compound, theory, remark, Cahill-Pohl minimum thermal conductivity at 300 K [W/(m K)], Cahill-Pohl minimum thermal conductivity at high temperature [W/(m K)], longitudinal speed of sound [km/s], transverse speed of sound [km/s]
a-Al0.66Nb0.27Hf0.07O1.81, r2SCAN+rVV10, a learned potential made the glass, 1.2, 1.4, 6.30, 3.40
amorphous silicon calcium oxynitride (Si0.89Ca0.11O0.598N0.861), r2SCAN+rVV10, a learned potential made the glass, 1.4, 1.9, 8.28, 4.79
a-Y0.83Si0.17O1.58, r2SCAN+rVV10, a learned potential made the glass, 0.96, 1.1, 5.67, 2.91
amorphous Zr58Hf15Sc14Ta13 oxide, r2SCAN+rVV10, a learned potential made the glass, 1.0, 1.2, 5.48, 2.87
a-Si0.65Na0.22Ba0.13O1.54, r2SCAN+rVV10, a learned potential made the glass, 0.83, 0.90, 4.55, 2.67
a-Se0.82In0.11Sn0.07, r2SCAN+rVV10, a learned potential made the glass; its conductivities tend to be high, 0.28, 0.28, 2.33, 1.25
amorphous Ta20.9Al4.9Zr4.9O69.3, r2SCAN+rVV10, a learned potential made the glass, 0.88, 0.96, 4.56, 2.49
a-Te0.39Se0.37Sb0.24, r2SCAN+rVV10, a learned potential made the glass; its conductivities tend to be high, 0.24, 0.25, 2.21, 1.17